First-principles data

DFT-r2SCAN run on Co4LaTh (space group R3m) finished: cell volume V (hexagonal axes) = 295.9 Å³, number of atoms in the cell = 18
MEAM (force field) run on NiV (space group Pm-3m) finished: volume of the unit cell = 25.90 Å³, number of formula units Z = 1, volume per atom = 12.95 Å³
r2SCAN+rVV10 run on K2O9Si4 wadeite finished: unit cell volume (Z = 2) = 356.7 Å³
PET-OMAD-S (machine-learned potential) run on BrPSbTl (space group R3m) finished: unit-cell volume (hexagonal axes, 12 atoms) = 329.4 Å³, volume per atom = 27.45 Å³
PET-MAD-S 1.6 (machine-learned potential) run on rock-salt ZrN (space group Fm-3m) finished: cell volume = 97.31 Å³, number of formula units Z = 4
MACE-MPA-0 (machine-learned potential) run on LiO6SbZn3 (space group R-3c) finished: unit cell volume (hexagonal axes) = 798.8 Å³, number of formula units Z = 6
DFT-PBEsol run on K2NaNb3S9 (space group P3m1) finished: unit-cell volume (15 atoms) = 344.7 Å³, volume per atom = 22.98 Å³
rigid-ion Morse (force field) run on GeLi8O8Ti (space group Amm2) finished: unit cell volume = 358.9 Å³, number of formula units Z = 2, volume per atom = 9.970 Å³
DFT-r2SCAN run on ordered Hg0.25Zn0.75Se (space group P-43m) finished: unit-cell volume (8 atoms) = 194.1 Å³, volume per atom = 24.26 Å³
DFT-HSE06 run on SnTeO5 (space group C2/c) finished: unit cell volume (28 atoms) = 445.3 Å³, volume per atom = 15.90 Å³
DFT-r2SCAN run on KNaO3Ti (space group C2/c) finished: unit-cell volume (Z = 4) = 341.5 Å³
SevenNet-0 (machine-learned potential) run on O3PbW (space group Cmmm) finished: cell volume (Z = 2) = 140.8 Å³
OFR2 run on WMoRuCo (space group Pmm2) finished: unit cell volume (Z = 1) = 54.71 Å³, volume per atom = 13.68 Å³
DFT-PBEsol run on Cl6In2RbSc (space group R3) finished: cell volume V (hexagonal axes) = 946.8 Å³, number of atoms in the cell = 30, volume per atom = 31.56 Å³
r2SCAN+rVV10 run on BCMoTi (space group Cmcm) finished: unit cell volume (16 atoms) = 165.1 Å³
DFT-PBEsol run on L21 Co2SnZr finished: unit cell volume (Z = 4) = 238.5 Å³
DFT (LDA) run on GaIn2PSb2 (space group I-4m2) finished: cell volume = 344.1 Å³, number of formula units Z = 2
DFT-PBEsol run on Ir6PtB3 (space group R3m) finished: unit-cell volume (hexagonal axes) = 360.6 Å³, number of formula units Z = 3
DFT-r2SCAN run on Rh3Sn2Sr (space group P6mm) finished: cell volume (Z = 1) = 122.5 Å³
r2SCAN+U run on CaNpO4 (space group Cmmm) finished: conventional cell volume = 174.7 Å³, number of atoms in the cell = 12, volume per atom = 14.56 Å³
DFT-r2SCAN run on Li3CaAg2 (space group C2/m) finished: volume of the unit cell (Z = 4) = 486.0 Å³
DFT-PBE run on ordered AgBr0.25Cl0.75 (space group Pm-3m) finished: conventional cell volume (8 atoms) = 182.7 Å³, volume per atom = 22.84 Å³
r2SCAN+rVV10 run on Cl2Mo5O14 (space group Pc) finished: unit cell volume (Z = 2) = 627.5 Å³, volume per atom = 14.94 Å³
DFT-PBEsol run on CuPt-ordered InP0.5As0.5 (space group R3m) finished: volume of the unit cell (hexagonal axes) = 321.5 Å³, number of atoms in the cell = 12